Computed values

r²SCAN+rVV10 gives CuGaSi₂As₄ in I4̄, No. 82 a unit cell volume (Z = 2) of 333.3 Å³ and a volume per atom of 20.83 Å³. DFT-LDA gives cubic zirconium oxide a unit cell volume (12 atoms) of 127.1 Å³. DFT (r2SCAN) predicts that the Cr-Pt-Al compound CrPt₆Al in P4/mmm, No. 123 has a conventional cell volume (8 atoms) of 118.5 Å³ and a volume per atom of 14.81 Å³. hybrid DFT (HSE06) predicts that Ga₅PAs₄ in I4̄, No. 82 has a cell volume of 448.0 Å³ and a number of formula units Z of 2. DFT (r2SCAN) predicts that LiOCN (lithium cyanate) in R3m, No. 160 has a unit cell volume (hexagonal axes, Z = 3) of 129.2 Å³. DFT (PBEsol) gives Pt₃C₂O₂ in P3̄1m, No. 162 a volume of the conventional unit cell of 226.2 Å³ and a number of formula units Z of 2. r²SCAN+rVV10 gives InBN₂ in P6̄m2, No. 187 a unit cell volume of 60.10 Å³ and a number of atoms in the cell of 4. DFT (PBEsol) gives Ag₅Bi₃Sb₄ (silver bismuth antimonide) in Pmm2, No. 25 a unit-cell volume (Z = 1) of 291.0 Å³ and a volume per atom of 24.25 Å³. PET-OMat-S (machine-learned potential) predicts that the Sc-Al compound Sc₃Al in P6₃/mmc, No. 194 has a volume of the conventional unit cell of 174.3 Å³ and a number of atoms in the cell of 8. DFT (r2SCAN) predicts that GaAl₂BP₄ in Pm, No. 6 has a unit cell volume (Z = 1) of 144.4 Å³ and a volume per atom of 18.05 Å³. DFT (r2SCAN) gives BaMg₃Mo₆O₁₆ (barium magnesium molybdenum oxide) in R3̄m, No. 166 a cell volume (hexagonal axes, Z = 3) of 1032 Å³. DFT (PBEsol) gives the Au-Cu-Sn compound Au₃CuSn₃ in R3̄, No. 148 a cell volume (hexagonal axes) of 899.4 Å³ and a number of formula units Z of 6. r²SCAN+U gives Nb₂VO₅ (niobium vanadium oxide) in Cc, No. 9 a volume of the unit cell of 363.2 Å³ and a number of atoms in the cell of 32. DFT (r2SCAN) gives CuSbSe in Pmn2₁, No. 31 a unit cell volume (Z = 2) of 128.3 Å³. DFT (r2SCAN) gives MgGaAlS₄ (magnesium gallium aluminum sulfide) in I4̄, No. 82 a unit cell volume (Z = 2) of 310.1 Å³. r²SCAN+rVV10 gives CuBe₂GaS₄ (copper beryllium gallium sulfide) in I4̄2m, No. 121 a cell volume V (16 atoms) of 261.0 Å³ and a volume per atom of 16.31 Å³. PET-OMat-S (machine-learned potential) gives Ta2Mo2AgCu3 in P4mm a unit-cell volume of 123.8 Å³, a number of formula units Z of 1 and a volume per atom of 15.47 Å³. MACE-MPA-0 (machine-learned potential) predicts that the Ru-Pt compound Ru₂Pt in I4/mmm, No. 139 has a volume of the unit cell (Z = 2) of 87.43 Å³. r²SCANh predicts that CsZnCdBO₃Cl₂ in R3, No. 146 has a volume of the conventional unit cell (hexagonal axes, Z = 3) of 674.1 Å³. r²SCAN+U predicts that KCr₃F₉ (potassium chromium fluoride) in C2/c, No. 15 has a volume of the unit cell of 678.1 Å³ and a number of formula units Z of 4. DFT (r2SCAN) predicts that HgZn₃Se₃S in R3m, No. 160 has a unit cell volume (hexagonal axes) of 562.8 Å³, a number of atoms in the cell of 24 and a volume per atom of 23.45 Å³. DFT (PBEsol) gives ordered CaSe₀.₂₅Te₀.₇₅ in Cmmm, No. 65 a cell volume V of 476.1 Å³, a number of atoms in the cell of 16 and a volume per atom of 29.76 Å³. SevenNet-l3i5 (machine-learned potential) gives the Y-Mn-In compound Y₃Mn₂In₃ in P6̄2m, No. 189 (remark: doubtful: it relaxed to a cell whose proportions differ from the given one's by over 8%) a cell volume V of 192.7 Å³ and a number of formula units Z of 1. DFT (PBE) gives SnTiSe₄ (tin titanium selenide) in I4̄, No. 82 a unit-cell volume of 382.8 Å³ and a number of formula units Z of 2. SevenNet-l3i5 (machine-learned potential) gives the Ta-Mo-Ni compound TaMo₃Ni₂ in Fmm2, No. 42 a volume of the conventional unit cell (24 atoms) of 348.9 Å³. DFT (r2SCAN) gives LiAgIn₂Te₄ (lithium silver indium telluride) in P222₁, No. 17 a volume of the unit cell of 539.7 Å³ and a number of formula units Z of 2. TPSS gives InGa₃Al₂P₆ (indium gallium aluminum phosphide) in P3m1, No. 156 a unit cell volume (12 atoms) of 258.3 Å³. DFT (r2SCAN) gives MoAlSi (molybdenum aluminum silicide) in P3₂12, No. 153 a conventional cell volume (Z = 3) of 127.4 Å³. optPBE-vdW gives InGa₅P₃As₃ in P3m1, No. 156 a volume of the conventional unit cell of 281.6 Å³, a number of atoms in the cell of 12 and a volume per atom of 23.47 Å³. r²SCAN0 predicts that Sr₁₆Si₇O₂₉(NO₃) in P1, No. 1 has a conventional cell volume of 772.8 Å³, a number of atoms in the cell of 56 and a volume per atom of 13.80 Å³. r²SCAN+rVV10 gives AgTe₄Se₇ in Cm, No. 8 a cell volume (Z = 2) of 655.0 Å³. DFT (r2SCAN) gives HfNbN2 in Pmmn a unit cell volume of 89.95 Å³ and a number of atoms in the cell of 8.